MgRh8Sn2 in Immm / r²SCAN / total spin moment 0.00 μB/formula unit
RhCo in Imma / PBE (remark: another spin order may be lower) / total spin moment 1.99 μB/formula unit
LiCuZrTe3 in Pnma / B3LYP / total spin moment 0.00 μB/formula unit
Ca3AuGe3 in C2/m / r²SCAN / total spin moment 0.00 μB/formula unit
Re2VS4Te2 in P3m1 / optPBE-vdW (remark: another spin order may be lower) / total spin moment 0.89 μB/formula unit
Fe4Rh in I4/mmm / r²SCAN / total spin moment 12.26 μB/formula unit
SiAsCl in Pnnm / r2SCAN+D4 / total spin moment 0.00 μB/formula unit
NiGaO3 in P63/mmc / WC (remark: another spin order may be lower) / total spin moment 1.0 μB/formula unit